Simulation summary

## C₂HfSi (No. 160)
PET-OMat-S (machine-learned potential) results
lowest optical phonon at the zone centre (negative if imaginary): 127.9 cm⁻¹

## Ni₃P₂Sn₂ (No. 166)
DFT-PBEsol results
lowest optical phonon at the zone centre (negative if imaginary): 34.11 cm⁻¹

## ordered Hf₀.₅Zr₀.₅N (No. 187)
PET-OMAD-S (machine-learned potential) results
lowest optical phonon at the zone centre (negative if imaginary): 151.5 cm⁻¹

## PtP₂ (platinum diphosphide) (No. 15)
MACE-MPA-0 (machine-learned potential) results
lowest optical phonon at the zone centre (negative if imaginary): 101.8 cm⁻¹

## hexagonal diamond silicon
WC results
lowest optical phonon at the zone centre (negative if imaginary): 91.30 cm⁻¹

## Co₂Fe₃ (No. 69)
EAM (force field) results
lowest optical phonon at the zone centre (negative if imaginary): 40.98 cm⁻¹

## AlC₂Nb (No. 186)
DFT-PBE results
lowest optical phonon at the zone centre (negative if imaginary): 86.02 cm⁻¹

## Al₅NbTi₂ (No. 123)
DFT-PBEsol results
lowest optical phonon at the zone centre (negative if imaginary): 132.0 cm⁻¹
resistivity from phonons at 300 K (in the basal plane): 18.53 μΩ cm
resistivity from phonons at 300 K (along c): 31.05 μΩ cm
electrons' mean free path at 300 K: 9.159 nm